Calculated properties

K(HF)(H<sub>2</sub>PO<sub>4</sub>) [P2<sub>1</sub>/c, #14]
functional: r²SCAN
rms displacement at 298 K (F, a): 0.194 Å
rms displacement at 298 K (F, b): 0.188 Å
rms displacement at 298 K (F, c): 0.192 Å

NaAlO2 [Pna21]
functional: r²SCAN
rms displacement at 298 K (O, a): 0.093 Å
rms displacement at 298 K (O, b): 0.084 Å
rms displacement at 298 K (O, c): 0.092 Å

Ag<sub>6</sub>V<sub>2</sub>O<sub>5</sub>(AsO<sub>4</sub>)<sub>2</sub> [C2/c, #15]
functional: r²SCAN
rms displacement at 298 K (As, a): 0.095 Å
rms displacement at 298 K (As, b): 0.107 Å
rms displacement at 298 K (As, c): 0.091 Å
rms displacement at 298 K (O, a): 0.124 Å
rms displacement at 298 K (O, b): 0.135 Å
rms displacement at 298 K (O, c): 0.121 Å

Tl<sub>4</sub>CdI<sub>6</sub> [P4/mnc, #128]
functional: r2SCAN+rVV10
rms displacement at 298 K (Tl, c): 0.209 Å
rms displacement at 298 K (Tl, perpendicular to c): 0.185 Å
rms displacement at 298 K (Cd, c): 0.132 Å
rms displacement at 298 K (Cd, perpendicular to c): 0.186 Å
rms displacement at 298 K (I, c): 0.144 Å
rms displacement at 298 K (I, perpendicular to c): 0.148 Å

Pt3Si [Pnma]
functional: r²SCAN
rms displacement at 298 K (Pt, a): 0.083 Å
rms displacement at 298 K (Pt, b): 0.079 Å
rms displacement at 298 K (Pt, c): 0.083 Å
rms displacement at 298 K (Si, a): 0.086 Å
rms displacement at 298 K (Si, b): 0.083 Å
rms displacement at 298 K (Si, c): 0.090 Å

CsSH [I4/m]
functional: r2SCAN+rVV10
rms displacement at 298 K (Cs, c): 0.155 Å
rms displacement at 298 K (Cs, perpendicular to c): 0.155 Å
rms displacement at 298 K (H, c): 0.222 Å
rms displacement at 298 K (H, perpendicular to c): 0.207 Å
rms displacement at 298 K (S, c): 0.150 Å
rms displacement at 298 K (S, perpendicular to c): 0.154 Å

Mn5Si3-type Y<sub>5</sub>Si<sub>3</sub>
functional: r²SCAN
rms displacement at 298 K (Y, c): 0.092 Å
rms displacement at 298 K (Y, perpendicular to c): 0.086 Å
rms displacement at 298 K (Si, c): 0.113 Å
rms displacement at 298 K (Si, perpendicular to c): 0.076 Å

La<sub>3</sub>GaO<sub>6</sub> [Cmc2<sub>1</sub>, #36]
functional: r²SCAN
rms displacement at 298 K (O, a): 0.094 Å
rms displacement at 298 K (O, b): 0.088 Å
rms displacement at 298 K (O, c): 0.085 Å

KCu<sub>2</sub>NbS<sub>4</sub> [Ama2, #40]
functional: r²SCAN
rms displacement at 298 K (Nb, a): 0.119 Å
rms displacement at 298 K (Nb, b): 0.132 Å
rms displacement at 298 K (Nb, c): 0.094 Å
rms displacement at 298 K (S, a): 0.159 Å
rms displacement at 298 K (S, b): 0.157 Å
rms displacement at 298 K (S, c): 0.122 Å

Mg<sub>6</sub>CoMnO<sub>8</sub> [P4/mmm, #123]
functional: r2SCAN+U
rms displacement at 298 K (Mg, c): 0.066 Å
rms displacement at 298 K (Mg, perpendicular to c): 0.067 Å
rms displacement at 298 K (Co, c): 0.058 Å
rms displacement at 298 K (Co, perpendicular to c): 0.061 Å
rms displacement at 298 K (Mn, c): 0.064 Å
rms displacement at 298 K (Mn, perpendicular to c): 0.061 Å

BiZrTaO<sub>6</sub> [P-31c, #163]
functional: r²SCAN
rms displacement at 298 K (Bi, c): 0.096 Å
rms displacement at 298 K (Bi, perpendicular to c): 0.109 Å
rms displacement at 298 K (Zr, c): 0.098 Å
rms displacement at 298 K (Zr, perpendicular to c): 0.066 Å
rms displacement at 298 K (Ta, c): 0.084 Å
rms displacement at 298 K (Ta, perpendicular to c): 0.064 Å

Gd<sub>3</sub>WO<sub>6</sub>Cl<sub>3</sub> [P6<sub>3</sub>/m, #176]
functional: r²SCAN
rms displacement at 298 K (Gd, c): 0.075 Å
rms displacement at 298 K (Gd, perpendicular to c): 0.077 Å
rms displacement at 298 K (W, c): 0.058 Å
rms displacement at 298 K (W, perpendicular to c): 0.059 Å
rms displacement at 298 K (O, c): 0.079 Å
rms displacement at 298 K (O, perpendicular to c): 0.082 Å

BaLa<sub>2</sub>ZnO<sub>5</sub> [I4/mcm, #140]
functional: r²SCAN
rms displacement at 298 K (Ba, c): 0.086 Å
rms displacement at 298 K (Ba, perpendicular to c): 0.093 Å
rms displacement at 298 K (La, c): 0.075 Å
rms displacement at 298 K (La, perpendicular to c): 0.068 Å
rms displacement at 298 K (Zn, c): 0.061 Å
rms displacement at 298 K (Zn, perpendicular to c): 0.080 Å

Cu<sub>2</sub>Al<sub>2</sub>TeS<sub>3</sub> [C2, #5]
functional: r²SCAN
rms displacement at 298 K (Te, a): 0.095 Å
rms displacement at 298 K (Te, b): 0.088 Å
rms displacement at 298 K (Te, c): 0.092 Å
rms displacement at 298 K (S, a): 0.090 Å
rms displacement at 298 K (S, b): 0.091 Å
rms displacement at 298 K (S, c): 0.092 Å

delta-germanium disulphide
functional: r2SCAN+rVV10
rms displacement at 298 K (Ge, c): 0.113 Å
rms displacement at 298 K (Ge, perpendicular to c): 0.109 Å
rms displacement at 298 K (S, c): 0.135 Å
rms displacement at 298 K (S, perpendicular to c): 0.127 Å

VNiP [Pnma, #62]
functional: r²SCAN
rms displacement at 298 K (P, a): 0.060 Å
rms displacement at 298 K (P, b): 0.059 Å
rms displacement at 298 K (P, c): 0.062 Å

C<sub>14</sub>H<sub>12</sub>Co<sub>3</sub>N<sub>2</sub>O<sub>12</sub> [P-1, #2]
functional: r2SCAN+rVV10
rms displacement at 298 K (Co, a): 0.096 Å
rms displacement at 298 K (Co, b): 0.095 Å
rms displacement at 298 K (Co, c): 0.084 Å
rms displacement at 298 K (C, a): 0.096 Å
rms displacement at 298 K (C, b): 0.116 Å
rms displacement at 298 K (C, c): 0.089 Å

brannerite-type manganese(II) metavanadate [C2/m, #12]
functional: r2SCAN+U
rms displacement at 298 K (Mn, a): 0.094 Å
rms displacement at 298 K (Mn, b): 0.090 Å
rms displacement at 298 K (Mn, c): 0.082 Å
rms displacement at 298 K (V, a): 0.073 Å
rms displacement at 298 K (V, b): 0.061 Å
rms displacement at 298 K (V, c): 0.070 Å

Ca<sub>2</sub>MnAs<sub>2</sub> [Cmc2<sub>1</sub>, #36]
functional: r²SCAN
rms displacement at 298 K (As, a): 0.085 Å
rms displacement at 298 K (As, b): 0.096 Å
rms displacement at 298 K (As, c): 0.104 Å

Li<sub>2</sub>MnSnS<sub>4</sub> [Pna2<sub>1</sub>, #33]
functional: r²SCAN
rms displacement at 298 K (Li, a): 0.149 Å
rms displacement at 298 K (Li, b): 0.147 Å
rms displacement at 298 K (Li, c): 0.151 Å
rms displacement at 298 K (Mn, a): 0.119 Å
rms displacement at 298 K (Mn, b): 0.124 Å
rms displacement at 298 K (Mn, c): 0.125 Å

ErNiSi<sub>3</sub> [Cmmm, #65]
functional: r²SCAN
rms displacement at 298 K (Er, a): 0.064 Å
rms displacement at 298 K (Er, b): 0.066 Å
rms displacement at 298 K (Er, c): 0.063 Å
rms displacement at 298 K (Ni, a): 0.068 Å
rms displacement at 298 K (Ni, b): 0.059 Å
rms displacement at 298 K (Ni, c): 0.069 Å

K<sub>3</sub>ZrIr<sub>2</sub>O<sub>9</sub> [P6<sub>3</sub>/mmc, #194]
functional: r²SCAN
rms displacement at 298 K (K, c): 0.128 Å
rms displacement at 298 K (K, perpendicular to c): 0.105 Å
rms displacement at 298 K (Zr, c): 0.069 Å
rms displacement at 298 K (Zr, perpendicular to c): 0.067 Å
rms displacement at 298 K (Ir, c): 0.061 Å
rms displacement at 298 K (Ir, perpendicular to c): 0.059 Å

Mg2NiF6 [P42/mnm]
functional: r2SCAN+U
rms displacement at 298 K (Mg, c): 0.071 Å
rms displacement at 298 K (Mg, perpendicular to c): 0.079 Å
rms displacement at 298 K (Ni, c): 0.067 Å
rms displacement at 298 K (Ni, perpendicular to c): 0.073 Å
rms displacement at 298 K (F, c): 0.083 Å
rms displacement at 298 K (F, perpendicular to c): 0.097 Å

cesium trifluorostannate [Pnma, #62]
functional: r²SCAN
rms displacement at 298 K (F, a): 0.211 Å
rms displacement at 298 K (F, b): 0.162 Å
rms displacement at 298 K (F, c): 0.187 Å

Sc<sub>4</sub>N<sub>2</sub>S<sub>3</sub> [C2/m, #12]
functional: r²SCAN
rms displacement at 298 K (S, a): 0.077 Å
rms displacement at 298 K (S, b): 0.071 Å
rms displacement at 298 K (S, c): 0.082 Å

GaAl<sub>2</sub>N<sub>3</sub> [Cm, #8]
functional: r²SCAN
rms displacement at 298 K (Ga, a): 0.056 Å
rms displacement at 298 K (Ga, b): 0.055 Å
rms displacement at 298 K (Ga, c): 0.056 Å
rms displacement at 298 K (Al, a): 0.057 Å
rms displacement at 298 K (Al, b): 0.055 Å
rms displacement at 298 K (Al, c): 0.056 Å

Fr2Ag2ZrSe4 [C222]
functional: r2SCAN+rVV10
rms displacement at 298 K (Fr, a): 0.159 Å
rms displacement at 298 K (Fr, b): 0.158 Å
rms displacement at 298 K (Fr, c): 0.145 Å
rms displacement at 298 K (Ag, a): 0.148 Å
rms displacement at 298 K (Ag, b): 0.166 Å
rms displacement at 298 K (Ag, c): 0.146 Å

calcium magnesium diphosphate [P-1, #2]
functional: r²SCAN
rms displacement at 298 K (Ca, a): 0.112 Å
rms displacement at 298 K (Ca, b): 0.082 Å
rms displacement at 298 K (Ca, c): 0.113 Å
rms displacement at 298 K (Mg, a): 0.076 Å
rms displacement at 298 K (Mg, b): 0.084 Å
rms displacement at 298 K (Mg, c): 0.083 Å

Li<sub>2</sub>Sr<sub>6</sub>Cr<sub>2</sub>ON<sub>8</sub> [P-1, #2]
functional: r²SCAN
rms displacement at 298 K (Li, a): 0.105 Å
rms displacement at 298 K (Li, b): 0.100 Å
rms displacement at 298 K (Li, c): 0.100 Å
rms displacement at 298 K (Sr, a): 0.089 Å
rms displacement at 298 K (Sr, b): 0.086 Å
rms displacement at 298 K (Sr, c): 0.096 Å

Cu<sub>2</sub>(PO<sub>4</sub>)F [C2/c, #15]
functional: r²SCAN
rms displacement at 298 K (O, a): 0.095 Å
rms displacement at 298 K (O, b): 0.089 Å
rms displacement at 298 K (O, c): 0.086 Å
rms displacement at 298 K (F, a): 0.083 Å
rms displacement at 298 K (F, b): 0.114 Å
rms displacement at 298 K (F, c): 0.110 Å

weberite-type Nd<sub>3</sub>NbO<sub>7</sub> [Pnma, #62]
functional: r²SCAN
rms displacement at 298 K (Nd, a): 0.069 Å
rms displacement at 298 K (Nd, b): 0.068 Å
rms displacement at 298 K (Nd, c): 0.082 Å
rms displacement at 298 K (Nb, a): 0.058 Å
rms displacement at 298 K (Nb, b): 0.059 Å
rms displacement at 298 K (Nb, c): 0.076 Å

3R-tungsten(IV) selenide
functional: r2SCAN+rVV10
rms displacement at 298 K (W, c): 0.077 Å
rms displacement at 298 K (W, perpendicular to c): 0.062 Å
rms displacement at 298 K (Se, c): 0.081 Å
rms displacement at 298 K (Se, perpendicular to c): 0.072 Å